## orthorhombic Cu2BS3 (space group Cmc2_1)
r²SCAN results
permittivity at 633 nm (ε1): 2.6
permittivity at 633 nm (ε2): 0.71

## FeCoAl3 (space group P4/mmm)
r²SCAN results
net moment: 0.00 μB per atom